First-principles data

* AuCu$_2$Mg in I$\bar{4}$m2: DFT (r2SCAN) volume of the unit cell (Z = 2) 115.1 Å³
* CaLaSbTe in R3m: DFT-LDA volume of the unit cell (hexagonal axes, Z = 3) 380.6 Å³
* RbPb$_2$PBr$_2$ in P$\bar{6}$m2: DFT (PBEsol) volume of the unit cell 187.9 Å³, number of atoms in the cell 6
* PtNiGeSi in Pmm2: DFT (PBEsol) volume of the unit cell (Z = 1) 54.74 Å³
* Sc3MgNi2Ag in P4/nmm: DFT (r2SCAN) volume of the unit cell (Z = 2) 249.1 Å³, volume per atom 17.79 Å³
* Nb$_5$Co$_4$Ru$_2$Pt in Imm2: SevenNet-0 (machine-learned potential) volume of the unit cell (24 atoms) 358.7 Å³, volume per atom 14.95 Å³
* SnGeP$_2$ in I$\bar{4}$2d: r2SCAN-L volume of the unit cell 365.9 Å³, number of formula units Z 4
* MnFeCo$_2$ in Imm2: DFT (r2SCAN) volume of the unit cell 94.24 Å³, number of atoms in the cell 8
* MgZn$_2$P$_2$ in P$\bar{3}$m1: DFT (r2SCAN) volume of the unit cell (5 atoms) 86.35 Å³, volume per atom 17.27 Å³
* Mn$_2$FePb in P4/mmm: DFT (PBEsol) volume of the unit cell (Z = 1) 58.14 Å³
* TiIr in P4/mmm: N12 volume of the unit cell 29.17 Å³, number of atoms in the cell 2
* MnFeCo$_2$Pd$_6$ in P2$_1$/m: SevenNet-l3i5 (machine-learned potential) volume of the unit cell (Z = 2) 282.0 Å³, volume per atom 14.10 Å³
* La$_6$UO$_{12}$ in R$\bar{3}$: PET-MAD-S 1.6+D3(BJ) (machine-learned potential) volume of the unit cell (hexagonal axes) 930.5 Å³, number of atoms in the cell 57, volume per atom 16.32 Å³
* CaNiN in P42/mmc: DFT (r2SCAN) volume of the unit cell (Z = 2) 87.57 Å³
* Na2Ge2O3 in I213: DFT (r2SCAN) volume of the unit cell (Z = 4) 406.3 Å³
* MgTe in R3m: hybrid DFT (HSE06) volume of the unit cell (hexagonal axes) 607.7 Å³, number of formula units Z 9
* Tl$_3$TaSe$_2$S$_2$ in Fmm2: DFT (r2SCAN) volume of the unit cell 974.4 Å³, number of atoms in the cell 32
* Pd$_4$AgAu in Cmmm: DFT (r2SCAN) volume of the unit cell (12 atoms) 188.4 Å³, volume per atom 15.70 Å³
* SnS$_2$ in Fd$\bar{3}$m: DFT (r2SCAN) volume of the unit cell 1138 Å³, number of atoms in the cell 48, volume per atom 23.71 Å³
* Cu$_2$AuGa in P4/mmm: DFT (r2SCAN) volume of the unit cell (4 atoms) 55.32 Å³
* FeScTaO$_5$ in P2$_1$/c: r2SCAN+U volume of the unit cell 411.8 Å³, number of formula units Z 4
* Tl$_2$PoCl$_6$ in P2$_1$/c: r2SCAN+rVV10 volume of the unit cell 522.9 Å³, number of atoms in the cell 18
* Ti$_2$Au$_2$C in R$\bar{3}$m: DFT (PBEsol) volume of the unit cell (hexagonal axes, 15 atoms) 214.2 Å³, volume per atom 14.28 Å³
* Fe$_3$NiP in Pm$\bar{3}$m: PET-OMat-S (machine-learned potential) volume of the unit cell (Z = 1) 70.39 Å³